At the r2SCAN+rVV10 level, Nb3O [R-3c] shows a heat of formation of -1.0 eV/atom.
At the r2SCAN level, Mg2In6Ga [C2/m] shows a heat of formation of 0.0 eV/atom.
At the r2SCAN level, CaAu4InGa2 [R-3m] shows a heat of formation of -0.4 eV/atom.
According to r2SCAN, Ti4FeRu5 [P4/mmm] has a heat of formation of -0.7 eV/atom.
At the r2SCAN level, TaW2Mo [Immm] shows a heat of formation of -0.1 eV/atom.
According to r2SCAN, CeRhAl4Si2 [P4/mmm] has a heat of formation of -0.7 eV/atom.
At the r2SCAN level, a randomly mixed alloy of Ba0.762Pb0.238TiO3 [P4mm] shows a heat of formation of -3.2 eV/atom.
At the r2SCAN+U level, Fe3NbV2(PO4)6 [R3] shows a heat of formation of -2.4 eV/atom.
At the r2SCAN level, La2CuSi [Amm2] shows a heat of formation of -0.5 eV/atom.
At the r2SCAN level, KMgPO4 [P21/c] shows a heat of formation of -2.7 eV/atom.
At the r2SCAN level, Na3NiRh3S8 [R-3m] shows a heat of formation of -0.8 eV/atom.
At the r2SCAN level, CeNi2 [Fd-3m] shows a heat of formation of -0.3 eV/atom.
According to HSE06, TaTiMo5Pd [Immm] (remark: doubtful: it includes the strain energy of another functional's geometry) has a heat of formation of 0.0 eV/atom.
According to r2SCAN, Sr5Hf2Ta11Fe8Ru4Sb13S5 [P-4m2] has a heat of formation of -0.7 eV/atom.
At the r2SCAN level, YAgGa [Imm2] shows a heat of formation of -0.6 eV/atom.
At the SevenNet-0 (machine-learned potential) level, LaYPt4Ga4 [P4/nmm] (2 + 2 superlattice) shows a heat of formation of -1.0 eV/atom.